Calculated properties

- intermetallic BaCa3Rh [Pmma]: DFT (r2SCAN) energy above the convex hull 17 meV/atom, atomisation energy per atom 2.97 eV/atom, D(EF) 0.54 per eV per atom, unenhanced Sommerfeld coefficient γ 6.40 mJ/(mol K²), ρ 3.12 g/cc
- Nb3TeS [P21/m]: DFT (r2SCAN) energy above the convex hull 90 meV/atom, atomisation energy per atom 5.50 eV/atom, D(EF) 0.57 per eV per atom, unenhanced Sommerfeld coefficient γ 6.75 mJ/(mol K²), ρ 7.19 g/cc, formation energy per atom including spin-orbit coupling -0.591 eV/atom